Simulation summary

AgCaTeI (R-3m); r2SCAN+D3(BJ); volume of the conventional unit cell (hexagonal axes, Z = 6) 773.0 Å³
Zn2AuGe (P63/mmc); HSE06; volume of the conventional unit cell (8 atoms) 142.5 Å³
In2Cr5Ti (P-4m2); PET-OMat-S (machine-learned potential); volume of the conventional unit cell 117.5 Å³; number of atoms in the cell 8; volume per atom 14.69 Å³
Ga5Hf3 (Pmmm); PBEsol; volume of the conventional unit cell 137.3 Å³; number of atoms in the cell 8
Fe2SrO5 (R-3m); r2SCAN+U; volume of the conventional unit cell (hexagonal axes, 96 atoms) 1047 Å³
AlScSi (I41md); r²SCAN; volume of the conventional unit cell 220.4 Å³; number of atoms in the cell 12; volume per atom 18.37 Å³
InAl3Mo2Sc (Fmm2); MACE-MPA-0 (machine-learned potential); volume of the conventional unit cell 493.2 Å³; number of atoms in the cell 28
BiVO4 (bismuth vanadate) (P-4m2); PET-OMAD-S (machine-learned potential); volume of the conventional unit cell (6 atoms) 68.40 Å³
Sr2ZrSnO6 (Pm); r²SCAN; volume of the conventional unit cell 184.4 Å³; number of atoms in the cell 10
Bi7Pt4Sb (R3); PET-OMat-S (machine-learned potential); volume of the conventional unit cell (hexagonal axes) 943.3 Å³; number of atoms in the cell 36; volume per atom 26.20 Å³
Pd3C (R-3c); PET-OMat-S (machine-learned potential); volume of the conventional unit cell (hexagonal axes, 24 atoms) 322.0 Å³
Ca10V6O25 (P-6); r²SCAN; volume of the conventional unit cell 587.5 Å³; number of formula units Z 1
RuAg4O5 (P-1); r²SCAN; volume of the conventional unit cell 270.2 Å³; number of formula units Z 2; volume per atom 13.51 Å³
epsilon-indium monoselenide; PET-OMAD-S+D3(BJ) (machine-learned potential); volume of the conventional unit cell (8 atoms) 218.5 Å³
Mn2FeRhPt2 (P4/nmm); r²SCAN; volume of the conventional unit cell (12 atoms) 171.4 Å³
AgFr4Br3 (Cmmm); HSE06; volume of the conventional unit cell 873.2 Å³; number of atoms in the cell 16
orthorhombic thallium iodide; r²SCAN; volume of the conventional unit cell (8 atoms) 321.2 Å³
ordered InAs0.2Sb0.8 (R3m); PBEsol; volume of the conventional unit cell (hexagonal axes) 1000 Å³; number of atoms in the cell 30
Cu3LiSSe (P3m1); LDA; volume of the conventional unit cell 112.9 Å³; number of atoms in the cell 6
Al3GaAsSb3 (R3m); SevenNet-l3i5 (machine-learned potential); volume of the conventional unit cell (hexagonal axes) 682.0 Å³; number of formula units Z 3
Ta3AsS6 (P63/mcm); PBEsol; volume of the conventional unit cell 367.0 Å³; number of atoms in the cell 20
Ni2Li3F9 (P1); r2SCAN+U; volume of the conventional unit cell 137.9 Å³; number of formula units Z 1
RuInO4 (P21/c); r²SCAN; volume of the conventional unit cell 140.6 Å³; number of formula units Z 2
C4O2Se4 (P21/c); PET-OMAD-S+D3(BJ) (machine-learned potential) (remark: doubtful: it relaxed to a cell whose proportions differ from the given one's by over 8%); volume of the conventional unit cell (Z = 2) 344.8 Å³; volume per atom 17.24 Å³
Sn4CuLiZrHf (Pmm2); PBEsol; volume of the conventional unit cell (Z = 1) 157.1 Å³
Mg2GeSiN4 (P21); MACE-MPA-0 (machine-learned potential); volume of the conventional unit cell 184.3 Å³; number of formula units Z 2; volume per atom 11.52 Å³
SnGe4SiN8 (I-4); SCAN+rVV10; volume of the conventional unit cell 322.8 Å³; number of formula units Z 2
In3P2Sb (P3m1); PBEsol; volume of the conventional unit cell 169.8 Å³; number of formula units Z 1; volume per atom 28.30 Å³
La3PdAl3Si2 (P-62m); PBEsol; volume of the conventional unit cell (Z = 1) 193.5 Å³
AlB2-type niobium diboride (P6/mmm); LDA; volume of the conventional unit cell (Z = 1) 26.67 Å³
SnGeN2 (Ima2); PET-OMat-S (machine-learned potential); volume of the conventional unit cell 230.0 Å³; number of formula units Z 4; volume per atom 14.38 Å³
WCrV8 (C2/m); HSE06 (remark: doubtful: it relaxed to a cell whose proportions differ from the given one's by over 8%); volume of the conventional unit cell 263.0 Å³; number of formula units Z 2